Simulation summary

r2SCAN+U shifted to the HSE06 gap gives ZnNi2IrO6 [R3] a computed blueshift of the absorption onset from the bandgap of 0.28 eV, a direct absorption edge (α = 10 μm⁻¹) of 1.19 eV, an absorption coefficient at 589 nm from direct transitions of 47 per μm and a limiting efficiency of a 0.5-micrometre-thick solar cell based on the direct absorption spectrum of 21.8 %.
DFT-r2SCAN gives Y3Ir2Si4 [C2/m] (remark: metallic, and in good metals electrons carry most of the heat) a ratio of bulk to shear moduli (K/G) of 2.30, a compressional wave velocity of 5.09 km s⁻¹, a transverse speed of sound of 2.67 km s⁻¹, a Debye sound velocity v_D of 2.99 km s⁻¹, a T_D of 330 K and a theoretical minimum κ_L of 0.80 W/m-K.
DFT-r2SCAN predicts that Zr2Cu3Ga4 [Cmce] has a L* (CIELAB colour) of 76, a CIELAB a* of 3, a CIELAB b* of 4 and a CIELAB chroma C* of 5.
DFT-r2SCAN gives Ti8C3Sb2N3 [P-3m1] an interband ε_2 at 0.5 eV of 69, an interband ε_2 at 0.75 eV of 56, an interband ε_2 at 1 eV of 56, an interband ε_2 at 1.25 eV of 39, an interband ε_2 at 1.5 eV of 27 and an interband ε_2 at 2 eV of 18.
DFT-r2SCAN predicts that Be3Hg2ZnTe6 [P3m1] has a hole effective mass (harmonic mean over directions) of 0.270 m_e.
r2SCAN+U gives Ca2NiMnO6 [P312] a m* of holes parallel to the (001) plane of 10 m_e and an effective mass of holes in the c direction of 2.0 m_e.
HSE06 with spin–orbit coupling gives germanium(II) sulfide (GeS) [P2_1/m] a σ/τ at zero doping and T = 300 K of 0.00015 ×10¹⁸ per Ω m s, a σ/τ at zero doping and T = 600 K of 0.038 ×10¹⁸ per Ω m s and a σ/τ at zero doping and T = 900 K of 0.31 ×10¹⁸ per Ω m s.
DFT-r2SCAN predicts that Mo3Rh3Pd2 [Immm] has an unscreened Drude plasma frequency ħω_p of 5.20 eV, a minimum unscreened ħω_p over polarizations of 3.86 eV, a lowest-energy plasmon of 9.86 eV, a plasmonic figure of merit −ε′/ε″ at 633 nm of 0.16, a fraction of incident sunlight absorbed by an opaque specimen of 29 % and a luminous transmittance of a 10 nm thick film of 8 %.